Computed values

| compound | space group | theory | remark | result |
|---|---|---|---|---|
| MgCu₂ intermetallic | No. 139 | PBE | - | unit cell volume 85.66 Å³; number of atoms in the cell 6 |
| ScPtAuAl intermetallic | No. 216 | r²SCAN+D3(BJ)-ATM | - | volume of the conventional unit cell 265.9 Å³; number of atoms in the cell 16; volume per atom 16.62 Å³ |
| La₉Co₂In₃ intermetallic | No. 164 | r2SCAN | - | unit cell volume 437.2 Å³; number of atoms in the cell 14 |
| potassium lead zinc selenide K₂PbZn₂Se₄ | No. 12 | r²SCAN+rVV10 | - | unit cell volume 490.3 Å³; number of atoms in the cell 18 |
| ThCuAsSe | No. 14 | HSEsol | - | unit cell volume (Z = 4) 337.9 Å³ |
| MgGa₂Te₃Se | No. 1 | LDA | - | volume of the unit cell 203.9 Å³; number of formula units Z 1 |
| defect chalcopyrite HgGa2S4 | I-4 | r²SCAN0 | - | unit cell volume 317.0 Å³; number of formula units Z 2 |
| cadmium manganese tin oxide CdMn₂SnO₆ | No. 146 | HSE06 | - | unit cell volume (hexagonal axes) 345.2 Å³; number of formula units Z 3 |
| TiBe₁₆Ge₇Si₈P₃₂ | No. 82 | r²SCANh | - | conventional cell volume (128 atoms) 2184 Å³; volume per atom 17.06 Å³ |
| Sr2Ca2Sb2Se | I4/mmm | PBEsol | - | unit cell volume (Z = 2) 473.0 Å³; volume per atom 33.79 Å³ |
| In3GaSb4 | P-43m | r2SCAN | - | conventional cell volume 268.4 Å³; number of formula units Z 1; volume per atom 33.55 Å³ |
| Sc2HfZr3N6 | C2/m | r2SCAN | - | volume of the conventional unit cell 281.5 Å³; number of atoms in the cell 24 |
| indium gallium aluminum arsenide InGaAlAs₃ | No. 156 | rSCAN | - | volume of the unit cell (Z = 2) 295.7 Å³ |
| ZrTi₃S₄O₄ | No. 8 | SevenNet-0+D3(BJ) (machine-learned potential) | - | unit cell volume 447.3 Å³; number of formula units Z 2; volume per atom 18.64 Å³ |
| LaAgAl intermetallic | No. 189 | r2SCAN | - | volume of the unit cell 214.2 Å³; number of formula units Z 3; volume per atom 23.80 Å³ |
| CaI₃(SCN) | No. 31 | r2SCAN | - | unit cell volume (14 atoms) 445.8 Å³; volume per atom 31.84 Å³ |
| TaTe4 | P4/mcc | PBEsol | - | unit-cell volume (Z = 2) 285.1 Å³; volume per atom 28.51 Å³ |
| Y2CF2 | P63mc | r2SCAN | - | conventional cell volume (Z = 6) 442.8 Å³ |
| lanthanum chromium hydride LaCrH₆ | No. 166 | MACE-MPA-0 (machine-learned potential) | not the ground state | conventional cell volume (hexagonal axes, Z = 3) 223.5 Å³; volume per atom 9.311 Å³ |
| lithium scandium sulfide LiScS₂ | No. 166 | PBEsol | - | unit cell volume (hexagonal axes) 207.2 Å³; number of formula units Z 3 |
| cadmium mercury selenide CdHg₄Se₅ | No. 82 | PBEsol | - | unit cell volume 577.2 Å³; number of formula units Z 2; volume per atom 28.86 Å³ |
| Ta₂MoFe intermetallic | No. 225 | r2SCAN | - | unit cell volume (16 atoms) 245.9 Å³ |
| SiPtO4 | I41md | r²SCAN+rVV10 | - | conventional cell volume 223.1 Å³; number of atoms in the cell 24; volume per atom 9.296 Å³ |
| CdZn4O5 | I-4 | r2SCAN | - | cell volume V 251.2 Å³; number of formula units Z 2; volume per atom 12.56 Å³ |